Computed values

compound, symmetry, functional, result
ordered Hf₀.₅Zr₀.₅OSe, P2₁, DFT (r2SCAN), unit cell volume 197.8 Å³; number of atoms in the cell 12; volume per atom 16.48 Å³
K2 O9 Os2, P2₁, DFT (r2SCAN), unit-cell volume 410.3 Å³; number of atoms in the cell 26; volume per atom 15.78 Å³
bcc palladium, -, EAM (force field), conventional cell volume (2 atoms) 29.41 Å³
CaSbF6, R-3, DFT (r2SCAN), volume of the unit cell (hexagonal axes) 420.7 Å³; number of atoms in the cell 24; volume per atom 17.53 Å³
Ag16In15TaTe24Se8, P1, r2SCAN+rVV10, volume of the unit cell (64 atoms) 2036 Å³
CoBC, P-6m2, DFT-PBE, cell volume (3 atoms) 23.25 Å³
Fe4 O5, Cmcm, r2SCAN+U, cell volume V (36 atoms) 361.4 Å³
Sb1 Ti1 Zr2, P4/mmm, DFT-PBEsol, volume of the conventional unit cell 79.39 Å³; number of formula units Z 1
InGaAlAs3, Imm2, DFT-PBE, unit cell volume (Z = 2) 306.4 Å³; volume per atom 25.53 Å³
Ag1 Al1 Zn2, R3̄m, DFT-PBEsol, conventional cell volume (hexagonal axes) 183.5 Å³; number of formula units Z 3
Cu1 Hf2 Zn1, P4/mmm, DFT (r2SCAN), unit cell volume 68.75 Å³; number of atoms in the cell 4; volume per atom 17.19 Å³
Pa1 Sc3, P6̄m2, DFT (r2SCAN), unit-cell volume 97.72 Å³; number of formula units Z 1